{"formula": "tetragonal Nb2WSi2", "sg": "P4/mbm, No. 127", "xc": "HISS+SOC", "unit cell volume [Å³]": 149.9, "number of formula units Z": 2, "volume per atom [Å³]": 14.99}
{"formula": "tetragonal MgAl2S4", "sg": "I-4, No. 82", "xc": "r2SCAN", "unit-cell volume [Å³]": 308.5, "number of atoms in the cell": 14, "volume per atom [Å³]": 22.04}
{"formula": "orthorhombic TiVGe2Si2", "sg": "F222, No. 22", "xc": "PBEsol", "volume of the conventional unit cell (24 atoms) [Å³]": 336.5}
{"formula": "Sr2Au2BiSb", "sg": "P-4m2", "xc": "r2SCAN", "cell volume V (Z = 1) [Å³]": 177.0}
{"formula": "orthorhombic KMnO2", "sg": "Pmmn, No. 59", "xc": "r²SCAN+rVV10", "unit cell volume (8 atoms) [Å³]": 103.0}
{"formula": "HfZrRu2Co8", "sg": "P-4m2", "xc": "PET-OMat-S (machine-learned potential)", "unit cell volume [Å³]": 155.0, "number of formula units Z": 1}
{"formula": "La3NiCl3", "sg": "Pm-3m", "xc": "r²SCAN+rVV10", "cell volume V [Å³]": 199.5, "number of atoms in the cell": 7}
{"formula": "monoclinic Ga4Al3N5AsP", "sg": "Cm, No. 8", "xc": "PBEsol", "volume of the unit cell (28 atoms) [Å³]": 372.9}
{"formula": "triclinic CsLi2OsCl8", "sg": "P-1, No. 2", "xc": "r²SCAN+rVV10", "volume of the unit cell [Å³]": 304.2, "number of formula units Z": 1}
{"formula": "cubic VO", "xc": "SCAN", "volume of the unit cell (Z = 4) [Å³]": 77.84}
{"formula": "hexagonal MnPt3", "sg": "P6_3/mmc, No. 194", "xc": "PET-OMat-S (machine-learned potential)", "conventional cell volume (Z = 2) [Å³]": 121.6}
{"formula": "tetragonal Pt4SeS3", "sg": "I-42m, No. 121", "xc": "PET-OMAD-S (machine-learned potential)", "unit cell volume [Å³]": 304.5, "number of atoms in the cell": 16}